crystal	symmetry	method	result
VRh4Al5	P4/mmm	DFT (r2SCAN)	principal EFG component Vzz at the V site 5.26 ×10²¹ V/m²; asymmetry parameter of the electric field gradient at V 0.00; absolute value of the nuclear quadrupole coupling constant of vanadium 6.61 MHz; position of the highest-frequency peak in the vanadium NQR spectrum 1.42 MHz
Rb8Au2HgO	P-1, no. 2	DFT (r2SCAN)	principal EFG component Vzz at the O site 1.34 ×10²¹ V/m²; asymmetry parameter of the electric field gradient at O 0.94; absolute value of the nuclear quadrupole coupling constant of oxygen 0.828 MHz; position of the highest-frequency peak in the oxygen NQR spectrum 0.221 MHz
CuMgMn4O8	P1, no. 1	r²SCAN+U	principal EFG component Vzz at the Cu site -15.4 ×10²¹ V/m²; asymmetry parameter of the electric field gradient at Cu 0.74; absolute value of the nuclear quadrupole coupling constant of copper 81.8 MHz; position of the highest-frequency peak in the copper NQR spectrum 44.5 MHz; principal EFG component Vzz at the Mg site -0.66 ×10²¹ V/m²; asymmetry parameter of the electric field gradient at Mg 0.52
YMgPd4In2	R-3m, no. 166	DFT (r2SCAN)	principal EFG component Vzz at the In site 2.95 ×10²¹ V/m²; asymmetry parameter of the electric field gradient at In 0.00; absolute value of the nuclear quadrupole coupling constant of indium 55.0 MHz; position of the highest-frequency peak in the indium NQR spectrum 9.17 MHz
CaMnP4O12	C2/c, no. 15	r²SCAN+U	principal EFG component Vzz at the Ca site -1.44 ×10²¹ V/m²; asymmetry parameter of the electric field gradient at Ca 0.50; absolute value of the nuclear quadrupole coupling constant of calcium 1.42 MHz; position of the highest-frequency peak in the calcium NQR spectrum 0.297 MHz; principal EFG component Vzz at the Mn site -2.20 ×10²¹ V/m²; asymmetry parameter of the electric field gradient at Mn 0.41
In2Te2S	Imm2	r²SCAN+rVV10	principal EFG component Vzz at the In site -9.60 ×10²¹ V/m²; asymmetry parameter of the electric field gradient at In 0.05; absolute value of the nuclear quadrupole coupling constant of indium 179 MHz; position of the highest-frequency peak in the indium NQR spectrum 29.9 MHz; principal EFG component Vzz at the Te site -20.1 ×10²¹ V/m²; asymmetry parameter of the electric field gradient at Te 0.34
Ba2Pt2Al	C2/c, no. 15	DFT (r2SCAN)	principal EFG component Vzz at the Ba site -14.3 ×10²¹ V/m²; asymmetry parameter of the electric field gradient at Ba 0.94; absolute value of the nuclear quadrupole coupling constant of barium 81.3 MHz; position of the highest-frequency peak in the barium NQR spectrum 46.3 MHz; principal EFG component Vzz at the Al site -1.42 ×10²¹ V/m²; asymmetry parameter of the electric field gradient at Al 0.65
Zr3N2	Immm	DFT (r2SCAN)	principal EFG component Vzz at the N site -0.63 ×10²¹ V/m²; asymmetry parameter of the electric field gradient at N 0.79; absolute value of the nuclear quadrupole coupling constant of nitrogen 0.312 MHz; position of the highest-frequency peak in the nitrogen NQR spectrum 0.295 MHz